{"formula": "PbCs2Cl3F", "sg": "No. 71", "xc": "r2SCAN+rVV10", "E_hull [meV per atom]": 59, "E_coh per atom [eV per atom]": 3.53, "volumetric mass density [g/cm^3]": 4.19, "heat of formation with spin-orbit effects included [eV per atom]": -2.128}
{"formula": "BiMnSe2Cl", "sg": "C2/m", "xc": "r2SCAN+rVV10", "E_hull [meV per atom]": 15, "E_coh per atom [eV per atom]": 3.44, "volumetric mass density [g/cm^3]": 6.14, "heat of formation with spin-orbit effects included [eV per atom]": -0.841}
{"formula": "Sr3ZnNb2O9", "sg": "P-3m1", "xc": "DFT (r2SCAN)", "E_hull [meV per atom]": 0.0, "E_coh per atom [eV per atom]": 6.02, "volumetric mass density [g/cm^3]": 5.63, "lab value": "density 5.667 g/cm³ (1:2 ordered hexagonal perovskite, theoretical density from lattice parameters)"}
{"formula": "lithium ethanethiolate (C2H5LiS)", "sg": "No. 14", "xc": "r2SCAN+rVV10", "E_hull [meV per atom]": 265, "E_coh per atom [eV per atom]": 3.70, "volumetric mass density [g/cm^3]": 1.18}
{"formula": "HfCuTlSe3", "sg": "No. 63", "xc": "DFT (r2SCAN)", "E_hull [meV per atom]": 0.0, "E_coh per atom [eV per atom]": 4.32, "volumetric mass density [g/cm^3]": 7.91, "heat of formation with spin-orbit effects included [eV per atom]": -0.971}
{"formula": "CaRbAsO4", "sg": "No. 63", "xc": "DFT (r2SCAN)", "E_hull [meV per atom]": 26, "E_coh per atom [eV per atom]": 4.66, "volumetric mass density [g/cm^3]": 3.98}
{"formula": "C16H24CoN2O14S2", "sg": "P-1", "xc": "r2SCAN+rVV10", "E_hull [meV per atom]": 266, "E_coh per atom [eV per atom]": 4.57, "volumetric mass density [g/cm^3]": 1.76}
{"formula": "CaScO5As", "sg": "No. 15", "xc": "DFT (r2SCAN)", "E_hull [meV per atom]": 24, "E_coh per atom [eV per atom]": 5.65, "volumetric mass density [g/cm^3]": 3.83}